r2SCAN, from the Fermi surface run on PtNiY3 (R3) finished: mean intraband plasma frequency = 1.64 eV
r2SCAN, from the Fermi surface run on Y3Zn11 (Immm) finished: mean intraband plasma frequency = 4.16 eV